Simulation summary

[r2SCAN+rVV10] cubic Cr(100)/cubic Pd(100) stack, coincidence cell 4: interface separation energy = 3.78 J m-2, shortest film–substrate distance = 2.43 Å, V_CPD = -1.34 eV
[r2SCAN+rVV10] film of Sr(001) on AlN(10−10) (wurtzite type) (remark: this method failed its lab check): work of interfacial separation per unit area = 1.45 J m-2, work of adhesion Wad (at most 2γ_metal) = 0.84 J m-2, contact angle = 0 °
[r2SCAN+rVV10] I41/amd YSi2(101) on Fm-3m CoSi2(111), fit 4: interface separation energy = 2.22 J m-2, shortest film–substrate distance = 2.18 Å, V_CPD = -1.57 eV
[r2SCAN+rVV10] film of Pb(111) on TiSi-ended Ti5Si3(10−11) (Mn5Si3 type): work of interfacial separation per unit area = 1.69 J m-2, work of adhesion Wad (at most 2γ_metal) = 0.93 J m-2, contact angle = 0 °, interlayer distance at the interface = 1.77 Å
[r2SCAN+rVV10] Fd-3m LaNi2(100) on Cmcm Gd3NbO7(010) (remark: this method failed a lab check: work of separation): interface separation energy = 2.12 J m-2
[r2SCAN+rVV10] cubic BAs(110)/HfO2(100) (Pca21) stack: interface separation energy = 1.13 J m-2, shortest film–substrate distance = 1.44 Å, interface dipole potential step ΔV = 0.92 eV
[r2SCAN+rVV10] Aea2 Si2CN4(100) on I-42d ZnSnAs2(110): interface separation energy = 1.06 J m-2, shortest film–substrate distance = 1.90 Å, interface dipole potential step ΔV = 0.878 eV
[r2SCAN+rVV10] cubic ScPd3(100)/orthorhombic Ba2In2O5(100) stack (remark: this method failed a lab check: work of separation): interface separation energy = 2.74 J m-2
[r2SCAN+rVV10] cubic CdO(100)/tetragonal AlInP2(100) [zincblende (110)] stack: interface separation energy = 1.48 J m-2, shortest film–substrate distance = 1.69 Å
[r2SCAN+rVV10] rhombohedral Ni3Se2(10-11)/rhombohedral Zr3O(0001) stack: interface separation energy = 3.35 J m-2, shortest film–substrate distance = 2.54 Å, V_CPD = 0.25 eV
[r2SCAN+rVV10] cubic LaP(100)/cubic GeTe(100) stack: interface separation energy = 1.11 J m-2, shortest film–substrate distance = 2.50 Å, interface dipole potential step ΔV = -1.18 eV
[r2SCAN+rVV10] hexagonal Re(0001)/cubic Lu2Sn2O7(110) stack (remark: this method failed a lab check: work of separation): interface separation energy = 1.44 J m-2
[r2SCAN+rVV10] cubic ErSb(100)/cubic TaC(100) stack: interface separation energy = 1.27 J m-2, shortest film–substrate distance = 2.59 Å, V_CPD = 0.52 eV
[r2SCAN+rVV10] cubic Sr3SnO(110)/orthorhombic Sr2GeSe4(010) stack (remark: this method failed a lab check: work of separation): interface separation energy = 1.21 J m-2
[r2SCAN+rVV10] orthorhombic CaSO4(100)/tetragonal Ba2ZnN2(101) stack: interface separation energy = 0.49 J m-2, shortest film–substrate distance = 2.28 Å, interface dipole potential step ΔV = 1.68 eV
[r2SCAN+rVV10] tetragonal Ni2B(101)/cubic Au(110) stack, coincidence cell 4: interface separation energy = 2.88 J m-2, shortest film–substrate distance = 2.18 Å, V_CPD = -0.113 eV
[r2SCAN+rVV10] cubic Na(100)/cubic CaO(100) stack (remark: this method failed a lab check: work of separation): interface separation energy = 0.310 J m-2
[r2SCAN+rVV10] rhombohedral SrZrN2(10-14)/cubic LiAlSi(110) stack: interface separation energy = 1.21 J m-2, shortest film–substrate distance = 1.80 Å, interface dipole potential step ΔV = -1.09 eV
[r2SCAN+rVV10] orthorhombic CaSO4(100)/rhombohedral RbHoO2(0001) stack: interface separation energy = 0.223 J m-2, shortest film–substrate distance = 3.17 Å, interface dipole potential step ΔV = -0.00182 eV
[r2SCAN+rVV10] orthorhombic PtF4(100)/rhombohedral Fe2O3(01-12) stack: interface separation energy = 1.05 J m-2, shortest film–substrate distance = 2.00 Å, interface dipole potential step ΔV = 4.20 eV
[r2SCAN+rVV10] hexagonal TaSi2(10-10)/tetragonal CuGaSe2(110) stack (remark: this method failed a lab check: work of separation): interface separation energy = 1.58 J m-2
[r2SCAN+rVV10] Pnma LaBO3(100) on P21 AsS2(100): interface separation energy = 0.43 J m-2, shortest film–substrate distance = 1.86 Å, interface dipole potential step ΔV = -0.72 eV
[r2SCAN+rVV10] orthorhombic Pt2Ge3(100)/cubic PrCd(110) stack: interface separation energy = 2.67 J m-2, shortest film–substrate distance = 2.60 Å, V_CPD = 1.17 eV
[r2SCAN+rVV10] hexagonal BeO(11-20)/cubic PbTe(110) stack: interface separation energy = 0.36 J m-2, shortest film–substrate distance = 3.04 Å, interface dipole potential step ΔV = -0.04 eV